Simulation summary

Compound & Space group & Theory & Result \\
\hline
spinel trisilicon tetranitride & - & r2SCAN+D3(BJ)-ATM & conventional cell volume 459.0 Å³; number of atoms in the cell 56 \\
monoclinic PIN (Pb2InNbO6) & P2_1/c & r²SCAN & conventional cell volume 558.4 Å³; number of atoms in the cell 40 \\
Ba2CuO3 & Immm & r²SCAN & conventional cell volume (Z = 2) 204.5 Å³ \\
SrCaBi4 & Pm & r2SCAN+rVV10 & conventional cell volume 191.8 Å³; number of atoms in the cell 6; volume per atom 31.97 Å³ \\